Calculated properties

r2SCAN+rVV10 run on P63/mmc Mg(10-11) on Pnna GeAsSe(001), fit 2 (remark: this method failed a lab check: work of separation) finished: W_sep = 1.07 J/m^2
r2SCAN+rVV10 run on P63/mmc YCuO2(11-20) on P-3m1 HfS2(0001) finished: W_sep = 0.54 J/m^2, minimum atom–atom distance between film and substrate = 2.55 Å, interface dipole potential = -0.86 eV
r2SCAN+rVV10 run on SrTl (110) grown on YPO₄ (110) (remark: this method failed a lab check: work of separation) finished: W_sep = 0.75 J/m^2
r2SCAN+rVV10 run on hexagonal C (0001) grown on Cu (100), coincidence cell 3 finished: W_sep = 0.499 J/m^2, minimum atom–atom distance between film and substrate = 3.01 Å, ΔΦ (C relative to Cu) = -0.280 eV
r2SCAN+rVV10 run on R-3m PdCoO2(0001) on P42/mnm SnO2(101) (remark: this method failed a lab check: work of separation) finished: W_sep = 3.23 J/m^2
r2SCAN+rVV10 run on monoclinic ZrO₂ (111̄) grown on BaS₃ (001) finished: W_sep = 0.640 J/m^2, minimum atom–atom distance between film and substrate = 2.62 Å, interface dipole potential = -0.442 eV
r2SCAN+rVV10 run on CaMg₂N₂ (0001) grown on rhombohedral InSe (0001) finished: W_sep = 0.41 J/m^2, minimum atom–atom distance between film and substrate = 2.97 Å, interface dipole potential = -0.93 eV
r2SCAN+rVV10 run on KAuO₂ (011) grown on La₂O₂Te (101) finished: W_sep = 0.80 J/m^2, minimum atom–atom distance between film and substrate = 2.53 Å, interface dipole potential = 0.81 eV